First-principles data

When double perovskite Sr2CaReO6 is calculated with DFT-r2SCAN, the net magnetic moment is 0.10 μB/atom.

When HfMnRh2 in P4/mmm is calculated with DFT-r2SCAN, the net magnetic moment is 0.00 μB/atom.